Simulation summary

hexagonal AsKSn (P63mc) by r2SCAN and r2SCAN+rVV10 -> largest Pockels coefficient 5.97 pm/V, largest n3r 92.5 pm/V, largest n3r over the permittivity along the field 10.6 pm/V
CdHg2Zn3Se6 (P3m1) by GGA-PBEsol -> lowest optical phonon at the zone centre (negative if imaginary) 18.64 cm⁻¹, mean lattice thermal conductivity at 300 K 1.190 W/(m K), lattice thermal conductivity across the c axis at 300 K 1.542 W/(m K), mean lattice thermal conductivity at 300 K with a single isotope of each element 1.216 W/(m K)
tetragonal AsNi12Sn3 (P4/mmm) by r²SCAN -> field gradient Vzz (As) -1.68 ×10²¹ V/m², field gradient's asymmetry (As) 0.00, quadrupole coupling size (As) 12.6 MHz, highest NQR line (As) 6.32 MHz
tetragonal GeMn4Pd4 (I4/mmm) by r2SCAN+rVV10 (remark: not the ground state) -> density of states within about 0.2 eV of the Fermi level 0.438 states/eV per atom, spin polarisation near the Fermi level -24.34 %, largest spin moment on one atom 4.126 μB
perovskite CrGdO3, at 600 K by r2SCAN+U -> frequency below which heat is carried (50%) 64 cm-1, frequency below which heat is carried (90%) 253 cm-1
orthorhombic Ag2BaS4Sn (I222) by PBE0 -> calculated least direct gap 2.80 eV
tetragonal ordered Ba0.5Sr0.5MgSi (P4mm), neutral Mg_Ba, 24-atom cell, from the pure elements by PET-OMat-S (machine-learned potential) -> formation energy 1.45 eV
triclinic C6H8B2O4 (P-1), +1.2% biaxial strain in the (010) plane by rVV10 (remark: doubtful) -> hole mass (harmonic mean over directions) 1.678 m_e
orthorhombic Bi2Nd (Cmce) by r2SCAN+rVV10 -> bulk modulus 57 GPa
cubic AuHfIn (F-43m) by GGA-PBEsol (remark: doubtful) -> mean electronic relative permittivity 21.58, long-wavelength refractive index (mean over directions) 4.645
orthorhombic OSiTi3 (Cmcm) by r²SCAN -> rms displacement along one axis at 298 K (Ti) 0.061 Å, rms displacement along one axis at 298 K (Si) 0.064 Å, rms displacement along one axis at 298 K (O) 0.065 Å
tetragonal GaNbO6Sr2 (I4/m), N_O, site 4e at 0 0 0.25 by r2SCAN with HSE06 band edges -> zero phonon line (electron capture at charge 0) 3.34 eV, relaxation energy (electron capture at charge 0) 1.31 eV, mean phonon energy (electron capture at charge 0) 57 meV, lower bound on the Huang Rhys factor (electron capture at charge 0) 22.9, emission peak if radiative (electron capture at charge 0) 2.03 eV
tetragonal Al4As2CsRu10Ti4 (I4/mmm) by r2SCAN, for its lowest face -> surface energy 0.30 J/m²
tetragonal LaSbSc (I4/mmm) by r2SCAN+rVV10 -> rms displacement at 298 K (La, c) 0.089 Å, rms displacement at 298 K (La, perpendicular to c) 0.088 Å, rms displacement at 298 K (Sc, c) 0.089 Å, rms displacement at 298 K (Sc, perpendicular to c) 0.115 Å, rms displacement at 298 K (Sb, c) 0.087 Å, rms displacement at 298 K (Sb, perpendicular to c) 0.087 Å
orthorhombic RuSbY (Pnma) by r²SCAN -> plasma frequency 1.85 eV, rms Fermi velocity 2.66 ×10⁵ m/s, resistivity times mean free path 42.0 ×10⁻¹⁶ Ω m², lowest plasma frequency 1.57 eV, highest plasma frequency 2.08 eV, resistivity times mean free path along best axis 32.2 ×10⁻¹⁶ Ω m²
rhombohedral N2Ti3 (R-3c) by DFT-LDA -> density of states within about 0.2 eV of the Fermi level 0.430 states/eV per atom